Compound, Space group, Theory, Distance to the next valence band [eV]
CaLaH5, I4_1md, r2SCAN meta-GGA, 1.00